First-principles data

## cubic NiAl(111) on top of rhombohedral RbSmO2(0001)
r2SCAN+rVV10 with HSE06 band edges results
remark: this method failed a lab check: a barrier's change between two metals on one substrate; 4f levels left out
electron barrier: 4.19 eV
hole barrier: 0.69 eV

## Co(0001) on LaPO4(001) (monazite structure)
r2SCAN+rVV10 with HSE06 band edges results
electron barrier: 3.18 eV

## a-Nb0.6Ba0.4O1.38N0.35 in contact with InGaSb2
r2SCAN with hybrid band edges results
remark: a learned potential made the glass; this method failed its lab check
electron barrier: 1.633 eV
hole barrier: 2.907 eV

## orthorhombic PdSi(011) on top of TiO2(101) (I41/amd)
r2SCAN+rVV10 with HSE06 band edges results
remark: this method failed a lab check: a barrier's change between two metals on one substrate
electron barrier: 0.0983 eV
hole barrier: 3.49 eV

## c-BN(001) covered by HfRu
r2SCAN with HSE06 band edges results
remark: this method failed its lab check
electron barrier: 3.37 eV
hole barrier: 2.42 eV

## Si(100) covered by Zr3Si2, with S segregated at the interface
r2SCAN with HSE06 band edges results
remark: this method failed its lab check
electron barrier: 0.23 eV
hole barrier: 0.89 eV